Crystal; Space group; Theory; Result
HgAgPS4; I-4; hybrid DFT (HSE06); V/N 25 A^3/atom
Ca2SnBi intermetallic; P4/mmm; r2SCAN+rVV10; "spectral width of the hyperbolic regime 0.82 eV; mean imaginary part of the interband dielectric function from 800 to 2500 nm 8.9"
bismuth copper tantalum oxide (Bi2CuTaO6); P2_1/c; DFT (r2SCAN); "distance between the nearest copper and oxygen atoms 1.91 angstrom; distance between the nearest tantalum and oxygen atoms 1.96 angstrom; distance between the nearest bismuth and oxygen atoms 2.11 angstrom"
Zr2MoAl intermetallic; P4/mmm; DFT (r2SCAN); "distance between the nearest zirconium and molybdenum atoms 2.88 angstrom; distance between the nearest zirconium and aluminum atoms 2.96 angstrom"